At the r2SCAN+rVV10 level, rhombohedral NaAg2InBr6 (space group R3) shows a conduction-band effective mass of 0.36 m_e.
According to r2SCAN, Ca3La2Ge4 (space group P21/c) has a number of 4p electrons per germanium atom in filled states of 3.5 and a mean energy of the filled germanium 4p states measured from the valence band edge of -1.65 eV.
According to r2SCAN+U, trigonal RbCr(SO4)2 (space group P-3) (at T = 600 K) has a median velocity of phonons carrying heat along the best-conducting direction of 2.4 km/s and a median lifetime of the phonons responsible for heat conduction along the easiest heat-flow direction of 0.75 ps.
According to HSE06, Rh2RuAl4 (space group R3m) (+2% biaxial strain in the (0001) plane, other dimensions held) has a calculated bandgap energy of 0.00 eV.
At the PET-OMat-S (machine-learned potential) level, tetragonal GaAsS4 (space group I-4) shows an average volume per atom of 25.7 Å³ per atom.
According to r2SCAN+rVV10, trigonal Fr3Sb2Br9 (space group P-3m1) has a number of 5s electrons per antimony atom in filled states of 1.9, a mean energy of the filled antimony 5s states measured from the valence band edge of -7.97 eV, a number of 5p electrons per antimony atom in filled states of 2.2, a number of 4p electrons per bromine atom in filled states of 5.5 and a mean energy of the filled bromine 4p states measured from the valence band edge of -2.35 eV.
At the r2SCAN level, Au2CuSbS4 (space group I-42m) shows a frequency of the lowest Γ-point optical mode (negative values denote imaginary frequencies) of -45.98 1/cm.
At the r2SCAN+U level, NaLa2WO6 (space group P21/c) shows a W-site μ_spin magnitude (incl. SOC) of 0.41 μ_B.
At the r2SCAN level, tetragonal TaPt8 (space group I4/mmm) shows a wavelength of the dip in reflectivity of 550 nm and a dip reflectance of 58 %.
According to r2SCAN, rhombohedral PbRhF6 (space group R-3) has a mass density of 5.783 g/cm³, a ⟨d_NN⟩ of 1.986 Å, an a-axis length of 5.282 Å, a c-axis lattice parameter of 15.12 Å and an avg. NN distance at the Pb site (6 neighbors) of 2.448 Å.
At the r2SCAN+rVV10 and r2SCAN level, tetragonal Zn2AuGaTe4 (space group I-42m) shows a position of the strongest Raman peak of 140 1/cm, a percent area of the most intense Raman band of 60, a differential Raman cross section per unit volume of the strongest line of 8600 ×10⁻⁹ per cm per sr, a Raman efficiency summed over all modes of 14000 ×10⁻⁹ per cm per sr and an average high-frequency dielectric constant ε_∞ of 10.37.
According to r2SCAN+rVV10, monoclinic Zn3PCl3 (space group Pm) has a valence-band separation E_v1 − E_v2 of 0.76 eV.
According to r2SCAN, hexagonal Y8Ru (space group P-62m) has a net magnetic moment μ of 0.00 μB/atom.
According to r2SCAN+rVV10, orthorhombic Ag2SiSeS2 (space group Cmc21) has a mass density of 4.84 g/cm³, a decomposition energy ΔE_d (compound minus competing phases) of 45 meV atom⁻¹ and a cohesion energy of 3.73 eV atom⁻¹.
At the r2SCAN+rVV10 level, orthorhombic K2PtSe2 (space group Immm) (remark: without LO-TO splitting) shows a top zone-centre optical mode of 219 1/cm.
At the r2SCAN level, orthorhombic SrNi3Ir2 (space group Cmcm) shows a D(E_F) of 0.91 per eV per atom.